Simulation summary

Calculations on hexagonal vanadium digermanide (P6_222, #180) (constrained to the TiGe2 lattice) with SevenNet-l3i5 (machine-learned potential) yield a lowest Γ-point phonon frequency excluding acoustic modes (imaginary reported as negative) of 78.59 cm-1.

With r²SCAN, we obtain for tetragonal LiAgIn2S4 (I-4, #82) (constrained to the LiAgGa2S4 lattice) a lowest Γ-point phonon frequency excluding acoustic modes (imaginary reported as negative) of 27.53 cm-1, an average ε_∞ of 5.604, a n_avg (long-wavelength limit, mean over directions) of 2.367 and a linear birefringence (e-ray index minus o-ray index) of -0.043.

With GGA-PBEsol, we obtain for BaPt4Cd (F-43m) (-1% biaxial strain in the (001) plane) a lowest Γ-point phonon frequency excluding acoustic modes (imaginary reported as negative) of 61.52 cm-1.

With AM05, we obtain for cubic HfPt3B (Pm-3m, #221) a lowest Γ-point phonon frequency excluding acoustic modes (imaginary reported as negative) of -112.5 cm-1.

With r²SCAN, we obtain for monoclinic NaAlSe2 (C2, #5) a lowest Γ-point phonon frequency excluding acoustic modes (imaginary reported as negative) of 51.71 cm-1, an average ε_∞ of 2.830 and a n_avg (long-wavelength limit, mean over directions) of 1.682.

Calculations on orthorhombic Al5As3Se3 (Pmm2, #25) with r²SCAN yield a lowest Γ-point phonon frequency excluding acoustic modes (imaginary reported as negative) of 53.12 cm-1, a directionally averaged lattice thermal conductivity κ_L at 300 K of 16.23 W/m·K and an isotropic average of the lattice thermal conductivity tensor at 300 K in the absence of isotopic disorder of 17.09 W/m·K.

Calculations on trigonal Be3Hg2ZnS6 (P3m1, #156) (-1.2% isotropic strain within the (0001) plane) with PET-OMat-S (machine-learned potential) yield a lowest Γ-point phonon frequency excluding acoustic modes (imaginary reported as negative) of -27.29 cm-1.

Calculations on monoclinic CdGeAsSb (Cc, #9) (+1% isotropic strain within the (100) plane) with GGA-PBEsol yield a lowest Γ-point phonon frequency excluding acoustic modes (imaginary reported as negative) of 37.01 cm-1.